Simulation summary

r²SCAN gives NdNiB (space group P4/nmm) a unit cell volume (6 atoms) of 103.9 Å³.